Computed values

## YNiPt [P-62m]
r2SCAN results
field gradient Vzz (Y): 5.18 ×10²¹ V/m²
field gradient's asymmetry (Y): 0.71

## Ge₃Si₂O(PO₄)₆ [P3̄1c, No. 163]
r2SCAN results
electron mass (in the ab plane): 0.73 m_e
electron mass (along c): 0.59 m_e

## Ba₂AgSn₆ [P3̄m1, No. 164]
r2SCAN results
shear modulus: 16.3 GPa
Young's modulus: 43.0 GPa
Poisson ratio: 0.32
density: 6.80 g/cm³
hydrostatic bulk modulus: 37.2 GPa
universal anisotropy index: 0.73

## Cs₃AlF₆ [I4/m, No. 87]
HSE06 results
density: 4.414 g/cm³
mean distance to the nearest neighbour: 2.189 Å
lattice constant a: 6.572 Å
lattice constant c: 9.401 Å
mean distance from the Cs site to its first shell of neighbours: 3.128 Å

## Ti₅N₄ [R3̄m, No. 166], with the lattice vectors of Hf₅N₄
PBEsol results
calculated band gap: 0.00 eV

## Nb2CH [P3m1]
r2SCAN results
bulk modulus: 220 GPa

## Sr6AlIr2O12 [C2/m], at 300 K
r2SCAN results
lattice thermal conductivity within one 100 nm grain (a): 2.3 W/(m K)
lattice thermal conductivity within one 100 nm grain (b): 3.1 W/(m K)
lattice thermal conductivity within one 100 nm grain (c): 2.2 W/(m K)

## LuNi [Cmcm, No. 63]
r2SCAN results
spin polarisation of the current, negative for the minority spin: 0.00 %
lowest plasma frequency of any direction: 3.60 eV
highest plasma frequency of any direction: 5.58 eV
resistivity times mean free path: 11.6 10⁻¹⁶ Ω m²
resistivity times mean free path, along the best axis: 8.2 10⁻¹⁶ Ω m²
resistivity times mean free path, along the worst axis: 20.2 10⁻¹⁶ Ω m²

## ordered Mg₀.₂₅Cd₀.₂₅Zn₀.₅Te [I4̄2m, No. 121], Li_{Zn} defect, at the chemical potential limit most favorable to the defect
r2SCAN+rVV10 with HSE06 band edges results
formation energy with Fermi level at valence band top (charge +1): 1.43 eV
formation energy with Fermi level at valence band top (charge 0): 1.04 eV
formation energy with Fermi level at valence band top (charge -1): 1.11 eV

## SrInBF₆ [P1, No. 1], atomically thin sheet, thickness 1 layer
HSE06 results
remark: doubtful
hole mass (harmonic mean over directions): 2.129 m_e

## piemontite (Ca₂MnAl₂Si₃O₁₂(OH))
r2SCAN+U results
field gradient Vzz (Mn): 1.84 ×10²¹ V/m²
field gradient's asymmetry (Mn): 0.04
quadrupole coupling size (Mn): 14.7 MHz
highest NQR line (Mn): 4.40 MHz
field gradient Vzz (H): 3.78 ×10²¹ V/m²
field gradient's asymmetry (H): 0.03

## MnFe5Co6 [Immm]
r2SCAN results
bulk modulus: 200 GPa